Simulation summary

compound & symmetry & theory & (ρλ)_max (worst transport axis) [×10⁻¹⁶ Ω m²] \\
\hline
orthorhombic Zn$_4$Ca$_3$Sr$_3$ & Amm2, no. 38 & DFT-r2SCAN & 20.9 \\
AuNb2Se4 & P3m1 & r2SCAN+rVV10 & 53.7 \\